First-principles data

With r2SCAN, we obtain for Zn<sub>9</sub>AgPd<sub>2</sub> (No. 123) a states at the Fermi level of 0.28 per eV per atom.